Task: estimate the r2SCAN+rVV10 shifted to the HSE06 gap result for C13H17ClN4O4 in P21.
Answer: direct absorption edge (α = 1 μm⁻¹) 4.56 eV, calculated E_onset − Eg 0.19 eV, direct absorption edge (α = 10 μm⁻¹) 4.56 eV, direct absorption coefficient at 589 nm 0.00 per μm and ideal solar cell efficiency for a 0.5 μm thick absorber with direct absorption only 0.0 %

Q: What does r2SCAN shifted to the HSE06 gap give for Fe2Sm2O3Se2 in I4/mmm (remark: 4f levels left out)?
A: The direct absorption edge (α = 1 μm⁻¹) is 3.24 eV, the calculated E_onset − Eg is 0.40 eV, the direct absorption edge (α = 10 μm⁻¹) is 3.29 eV, the direct absorption coefficient at 589 nm is 0.00 per μm and the ideal solar cell efficiency for a 0.5 μm thick absorber with direct absorption only is 2.4 %.

Task: estimate the r2SCAN+rVV10 shifted to the HSE06 gap result for PuLiRbBr5 in C2/c.
Answer: direct absorption edge (α = 1 μm⁻¹) 3.64 eV, calculated E_onset − Eg 0.31 eV, direct absorption edge (α = 10 μm⁻¹) 5.95 eV, direct absorption coefficient at 589 nm 0.00 per μm and ideal solar cell efficiency for a 0.5 μm thick absorber with direct absorption only 0.9 %

Q: What does r2SCAN+U shifted to the HSE06 gap give for MnNiMgF6 in P-31c?
A: The direct absorption edge (α = 1 μm⁻¹) is 5.47 eV, the calculated E_onset − Eg is 0.03 eV, the direct absorption edge (α = 10 μm⁻¹) is 5.54 eV, the direct absorption coefficient at 589 nm is 0.00 per μm and the ideal solar cell efficiency for a 0.5 μm thick absorber with direct absorption only is 0.0 %.

Task: estimate the r2SCAN shifted to the HSE06 gap result for Ca6Si6O19H2 xonotlite in P-1.
Answer: direct absorption edge (α = 1 μm⁻¹) 6.78 eV, calculated E_onset − Eg 0.53 eV, direct absorption edge (α = 10 μm⁻¹) 8.19 eV, direct absorption coefficient at 589 nm 0.00 per μm and ideal solar cell efficiency for a 0.5 μm thick absorber with direct absorption only 0.0 %

Task: estimate the r2SCAN+rVV10 shifted to the HSE06 gap result for NpRb2Br4Cl2 in C2/m.
Answer: direct absorption edge (α = 1 μm⁻¹) 3.31 eV, calculated E_onset − Eg 0.25 eV, direct absorption edge (α = 10 μm⁻¹) 4.27 eV, direct absorption coefficient at 589 nm 0.00 per μm and ideal solar cell efficiency for a 0.5 μm thick absorber with direct absorption only 1.2 %

Task: estimate the r2SCAN shifted to the HSE06 gap result for W2InLaBa3O12 in R3m.
Answer: direct absorption edge (α = 1 μm⁻¹) 4.62 eV, calculated E_onset − Eg 0.14 eV, direct absorption edge (α = 10 μm⁻¹) 4.94 eV, direct absorption coefficient at 589 nm 0.00 per μm and ideal solar cell efficiency for a 0.5 μm thick absorber with direct absorption only 0.0 %

Task: estimate the r2SCAN shifted to the HSE06 gap result for YSeO4F in C2/m.
Answer: direct absorption edge (α = 1 μm⁻¹) 6.83 eV, calculated E_onset − Eg 0.41 eV, direct absorption edge (α = 10 μm⁻¹) 7.28 eV, direct absorption coefficient at 589 nm 0.00 per μm and ideal solar cell efficiency for a 0.5 μm thick absorber with direct absorption only 0.0 %

Task: estimate the r2SCAN+rVV10 shifted to the HSE06 gap result for C11H18F3NO3 in P21/m.
Answer: direct absorption edge (α = 1 μm⁻¹) 6.05 eV, calculated E_onset − Eg 0.51 eV, direct absorption edge (α = 10 μm⁻¹) 6.10 eV, direct absorption coefficient at 589 nm 0.00 per μm and ideal solar cell efficiency for a 0.5 μm thick absorber with direct absorption only 0.0 %

Task: estimate the r2SCAN+rVV10 shifted to the HSE06 gap result for CeRbSe2 in P63/mmc.
Answer: direct absorption edge (α = 1 μm⁻¹) 3.11 eV, calculated E_onset − Eg 0.03 eV, direct absorption edge (α = 10 μm⁻¹) 5.00 eV, direct absorption coefficient at 589 nm 0.00 per μm and ideal solar cell efficiency for a 0.5 μm thick absorber with direct absorption only 2.6 %

Task: estimate the r2SCAN+rVV10 shifted to the HSE06 gap result for Ga2CuCl8 in P21/c.
Answer: direct absorption edge (α = 1 μm⁻¹) 3.07 eV, calculated E_onset − Eg 0.10 eV, direct absorption coefficient at 589 nm 0.00 per μm and ideal solar cell efficiency for a 0.5 μm thick absorber with direct absorption only 2.5 %

Task: estimate the r2SCAN+rVV10 shifted to the HSE06 gap result for SnPuRbBr6 in P1.
Answer: direct absorption edge (α = 1 μm⁻¹) 4.56 eV, calculated E_onset − Eg 1.35 eV, direct absorption edge (α = 10 μm⁻¹) 5.32 eV, direct absorption coefficient at 589 nm 0.00 per μm and ideal solar cell efficiency for a 0.5 μm thick absorber with direct absorption only 0.6 %

Task: estimate the r2SCAN+rVV10 shifted to the HSE06 gap result for PtPbH2F8 in C2/m.
Answer: direct absorption edge (α = 1 μm⁻¹) 4.75 eV, calculated E_onset − Eg 0.68 eV, direct absorption edge (α = 10 μm⁻¹) 7.01 eV, direct absorption coefficient at 589 nm 0.00 per μm and ideal solar cell efficiency for a 0.5 μm thick absorber with direct absorption only 0.0 %

Task: estimate the r2SCAN+U+rVV10 shifted to the HSE06 gap result for Co4(C2O4)(PO4)2·2H2O in P21/c.
Answer: direct absorption edge (α = 1 μm⁻¹) 4.38 eV, calculated E_onset − Eg 0.12 eV, direct absorption edge (α = 10 μm⁻¹) 5.66 eV, direct absorption coefficient at 589 nm 0.00 per μm and ideal solar cell efficiency for a 0.5 μm thick absorber with direct absorption only 0.0 %

Task: estimate the r2SCAN shifted to the HSE06 gap result for Zn2KRb2F7 in I4/mmm.
Answer: direct absorption edge (α = 1 μm⁻¹) 8.14 eV, calculated E_onset − Eg 1.54 eV, direct absorption edge (α = 10 μm⁻¹) 8.47 eV, direct absorption coefficient at 589 nm 0.00 per μm and ideal solar cell efficiency for a 0.5 μm thick absorber with direct absorption only 0.0 %

Task: estimate the r2SCAN+rVV10 shifted to the HSE06 gap result for C18H11ClN2S in P-1.
Answer: direct absorption edge (α = 1 μm⁻¹) 3.63 eV, calculated E_onset − Eg 0.05 eV, direct absorption edge (α = 10 μm⁻¹) 4.00 eV, direct absorption coefficient at 589 nm 0.00 per μm and ideal solar cell efficiency for a 0.5 μm thick absorber with direct absorption only 0.8 %

Task: estimate the r2SCAN+U shifted to the HSE06 gap result for CoPO4 in Pca21.
Answer: direct absorption edge (α = 1 μm⁻¹) 3.05 eV, calculated E_onset − Eg 0.02 eV, direct absorption edge (α = 10 μm⁻¹) 3.15 eV, direct absorption coefficient at 589 nm 0.00 per μm and ideal solar cell efficiency for a 0.5 μm thick absorber with direct absorption only 4.0 %

Task: estimate the r2SCAN+U shifted to the HSE06 gap result for Ba2Mn(AsO4)2 in P-1.
Answer: direct absorption edge (α = 1 μm⁻¹) 4.64 eV, calculated E_onset − Eg 0.86 eV, direct absorption edge (α = 10 μm⁻¹) 6.27 eV, direct absorption coefficient at 589 nm 0.00 per μm and ideal solar cell efficiency for a 0.5 μm thick absorber with direct absorption only 0.0 %

Task: estimate the r2SCAN shifted to the HSE06 gap result for PaBa3NaO6 in R-3c.
Answer: direct absorption edge (α = 1 μm⁻¹) 5.66 eV, calculated E_onset − Eg 0.22 eV, direct absorption edge (α = 10 μm⁻¹) 6.31 eV, direct absorption coefficient at 589 nm 0.00 per μm and ideal solar cell efficiency for a 0.5 μm thick absorber with direct absorption only 0.0 %

Task: estimate the r2SCAN+U shifted to the HSE06 gap result for Sr2CrCO3F5 in P21/c.
Answer: direct absorption edge (α = 1 μm⁻¹) 5.91 eV, calculated E_onset − Eg 0.08 eV, direct absorption edge (α = 10 μm⁻¹) 6.48 eV, direct absorption coefficient at 589 nm 0.00 per μm and ideal solar cell efficiency for a 0.5 μm thick absorber with direct absorption only 0.0 %

Task: estimate the r2SCAN shifted to the HSE06 gap result for ferroelectric LiNbO3 in R3c.
Answer: direct absorption edge (α = 1 μm⁻¹) 5.10 eV, calculated E_onset − Eg 0.07 eV, direct absorption edge (α = 10 μm⁻¹) 5.30 eV, direct absorption coefficient at 589 nm 0.00 per μm and ideal solar cell efficiency for a 0.5 μm thick absorber with direct absorption only 0.0 %

Task: estimate the r2SCAN shifted to the HSE06 gap result for CsBrF2 in Pnma.
Answer: direct absorption edge (α = 1 μm⁻¹) 5.29 eV, calculated E_onset − Eg 0.15 eV, direct absorption edge (α = 10 μm⁻¹) 7.19 eV, direct absorption coefficient at 589 nm 0.00 per μm and ideal solar cell efficiency for a 0.5 μm thick absorber with direct absorption only 0.0 %

Q: What does r2SCAN+rVV10 shifted to the HSE06 gap give for KCd2Cl5 in Cmcm?
A: The direct absorption edge (α = 1 μm⁻¹) is 4.91 eV, the calculated E_onset − Eg is 0.75 eV, the direct absorption edge (α = 10 μm⁻¹) is 5.46 eV, the direct absorption coefficient at 589 nm is 0.00 per μm and the ideal solar cell efficiency for a 0.5 μm thick absorber with direct absorption only is 0.0 %.

Task: estimate the r2SCAN shifted to the HSE06 gap + SOC result for AcNpO6H2 in P-1.
Answer: direct absorption edge (α = 1 μm⁻¹) 3.07 eV, calculated E_onset − Eg 0.11 eV, direct absorption edge (α = 10 μm⁻¹) 4.37 eV, direct absorption coefficient at 589 nm 0.00 per μm and ideal solar cell efficiency for a 0.5 μm thick absorber with direct absorption only 3.4 %

Q: What does r2SCAN+rVV10 shifted to the HSE06 gap give for CsPCl6 in R-3m?
A: The direct absorption edge (α = 1 μm⁻¹) is 3.66 eV, the calculated E_onset − Eg is 0.87 eV, the direct absorption edge (α = 10 μm⁻¹) is 4.01 eV, the direct absorption coefficient at 589 nm is 0.00 per μm and the ideal solar cell efficiency for a 0.5 μm thick absorber with direct absorption only is 0.8 %.

Task: estimate the r2SCAN+U+rVV10 shifted to the HSE06 gap result for MnCaLi2I6 in R3.
Answer: direct absorption edge (α = 1 μm⁻¹) 4.37 eV, calculated E_onset − Eg 0.13 eV, direct absorption edge (α = 10 μm⁻¹) 4.60 eV, direct absorption coefficient at 589 nm 0.00 per μm and ideal solar cell efficiency for a 0.5 μm thick absorber with direct absorption only 0.0 %

Task: estimate the r2SCAN+rVV10 shifted to the HSE06 gap result for ZnPt(NH3)4(C2O4)2·4H2O in Immm.
Answer: direct absorption edge (α = 1 μm⁻¹) 4.96 eV, calculated E_onset − Eg 0.25 eV, direct absorption edge (α = 10 μm⁻¹) 6.60 eV, direct absorption coefficient at 589 nm 0.00 per μm and ideal solar cell efficiency for a 0.5 μm thick absorber with direct absorption only 0.0 %

Q: What does r2SCAN+rVV10 shifted to the HSE06 gap give for MgCsPS4 in P21/m?
A: The direct absorption edge (α = 1 μm⁻¹) is 3.80 eV, the calculated E_onset − Eg is 0.34 eV, the direct absorption edge (α = 10 μm⁻¹) is 4.65 eV, the direct absorption coefficient at 589 nm is 0.00 per μm and the ideal solar cell efficiency for a 0.5 μm thick absorber with direct absorption only is 0.3 %.

Q: What does r2SCAN+rVV10 shifted to the HSE06 gap give for C18H16CoN6O2S2 in P-1?
A: The direct absorption edge (α = 1 μm⁻¹) is 3.53 eV, the calculated E_onset − Eg is 0.52 eV, the direct absorption coefficient at 589 nm is 0.00 per μm and the ideal solar cell efficiency for a 0.5 μm thick absorber with direct absorption only is 1.4 %.

Task: estimate the r2SCAN+rVV10 shifted to the HSE06 gap result for SnICl in Pnma.
Answer: direct absorption edge (α = 1 μm⁻¹) 3.18 eV, calculated E_onset − Eg 0.03 eV, direct absorption edge (α = 10 μm⁻¹) 3.45 eV, direct absorption coefficient at 589 nm 0.00 per μm and ideal solar cell efficiency for a 0.5 μm thick absorber with direct absorption only 2.9 %

Q: What does r2SCAN+rVV10 shifted to the HSE06 gap give for PbCl2-type BaBrCl in Pnma?
A: The direct absorption edge (α = 1 μm⁻¹) is 6.26 eV, the calculated E_onset − Eg is 0.65 eV, the direct absorption edge (α = 10 μm⁻¹) is 6.74 eV, the direct absorption coefficient at 589 nm is 0.00 per μm and the ideal solar cell efficiency for a 0.5 μm thick absorber with direct absorption only is 0.0 %.

Task: estimate the r2SCAN+U shifted to the HSE06 gap result for MnCmO4 in I41/amd.
Answer: direct absorption edge (α = 1 μm⁻¹) 3.02 eV, calculated E_onset − Eg 0.05 eV, direct absorption edge (α = 10 μm⁻¹) 3.08 eV, direct absorption coefficient at 589 nm 0.00 per μm and ideal solar cell efficiency for a 0.5 μm thick absorber with direct absorption only 4.2 %